First-principles data

| crystal | space group | functional | remark | result |
|---|---|---|---|---|
| ZnGeAs2 | Pna21 | DFT-HSE06 | - | conventional cell volume (Z = 4) 364.8 Å³ |
| CoBrCl | Pna21 | r2SCAN+U+rVV10 | - | conventional cell volume (Z = 4) 318.2 Å³ |
| KIrS2 | P-3m1 | TM | - | conventional cell volume 80.26 Å³; number of atoms in the cell 4 |
| NaInS2 | C2 | DFT-r2SCAN | - | conventional cell volume (Z = 2) 184.1 Å³ |
| SnCuO2 | P4mm | DFT (LDA) | doubtful: it relaxed to a cell whose proportions differ from the given one's by over 8% | conventional cell volume (Z = 1) 54.38 Å³ |
| CsHgP | P63/mmc | r2SCAN+rVV10 | - | conventional cell volume (6 atoms) 190.8 Å³; volume per atom 31.80 Å³ |
| Y2Al2Ge2C | I4/mmm | DFT-r2SCAN | - | conventional cell volume (14 atoms) 253.1 Å³; volume per atom 18.08 Å³ |
| Ta3Au2 | I4/mmm | r2SCAN+SOC | - | conventional cell volume (10 atoms) 174.9 Å³ |